Calculated properties

r2SCAN meta-GGA predicts that SrRhGe [P213] has a Rh 4d electron count per atom (filled states) of 8.6, a mean energy of the filled rhodium 4d states measured from the Fermi level of -2.28 eV, a Ge 4s electron count per atom (filled states) of 1.5, a mean energy of the filled germanium 4s states measured from the Fermi level of -8.72 eV, a Ge 4p electron count per atom (filled states) of 3.1 and a mean energy of the filled germanium 4p states measured from the Fermi level of -2.69 eV.